DFT results

Ga4AlAs2P2Sb (Cm)
functional: SevenNet-l3i5 (machine-learned potential)
conventional cell volume: 470.9 Å³
number of atoms in the cell: 20